{"compound": "Zr2ZnAgIn2", "space_group": "P-6m2", "method": "HSE06", "calculated band-gap energy [eV]": 0.00}
{"compound": "LuRhF6", "space_group": "Fm-3m, no. 225", "method": "HSE06", "calculated band-gap energy [eV]": 4.41}
{"compound": "AlInAsBi", "space_group": "Pmm2, no. 25", "system": "lattice fixed to that of AlInSbBi", "method": "r2SCAN", "calculated band-gap energy [eV]": 0.00}
{"compound": "NbTiW4CN5", "space_group": "Pm, no. 6", "method": "HSE06", "calculated band-gap energy [eV]": 0.00}
{"compound": "AlP3N6", "space_group": "Ia-3, no. 206", "method": "DD-RSH-CAM", "calculated band-gap energy [eV]": 4.39}
{"compound": "RbCeZn2Br8", "space_group": "R-3, no. 148", "method": "HSE06", "calculated band-gap energy [eV]": 4.16}
{"compound": "BaSrRuNbO6", "space_group": "F-43m, no. 216", "system": "SL with (m, n) = (1, 1)", "method": "PBEsol", "calculated band-gap energy [eV]": 0.00}
{"compound": "HgSe1−xTex (x = 0.381)", "space_group": "P3221, no. 154", "system": "randomly substituted solid solution", "method": "HSE06", "calculated band-gap energy [eV]": 1.21}